Calculated properties

Task: estimate the HSE06+D3(BJ) result for a two-dimensional crystal of SnTiNb2S8 (space group No. 5) (2 layers thick) (remark: doubtful).
Answer: calculated lowest direct band-gap energy E_dir 0.761 eV

Task: estimate the r2SCAN+D3(BJ) result for In2Ga2S3Se (space group No. 8) ((100) plane strained biaxially by +3%, remaining dimensions unchanged).
Answer: calculated lowest direct band-gap energy E_dir 0.900 eV

Q: What does DFT (r2SCAN) give for In2GaAlN4 (space group No. 38) (under uniaxial strain of +1% in the [100] direction)?
A: The calculated lowest direct band-gap energy E_dir is 1.072 eV.

Q: What does DD-r2SCANH give for CuInSiSe4 (space group No. 82) (with the lattice vectors of CuGaSiSe4)?
A: The calculated lowest direct band-gap energy E_dir is 2.452 eV.

Q: What does DD-RSH-CAM give for RbScO2 (space group No. 194)?
A: The calculated lowest direct band-gap energy E_dir is 7.058 eV.

Task: estimate the hybrid DFT (HSE06) result for ZrRuTe (space group F-43m) (+2.4% uniaxial strain along [111]).
Answer: calculated lowest direct band-gap energy E_dir 1.756 eV, energy relative to the unstrained structure 6.274 meV atom⁻¹ and uniaxial normal stress (compression negative) 4.161 GPa

Q: What does TASK give for CdHg3MgTe5 (space group No. 160) (pressurized to 6 GPa)?
A: The calculated lowest direct band-gap energy E_dir is 0.703 eV.

Task: estimate the DFT-LDA result for MgSn4Te5 (space group I4/m) (remark: doubtful: the gap is so narrow that the bands may be crossed or inverted).
Answer: calculated lowest direct band-gap energy E_dir 0.576 eV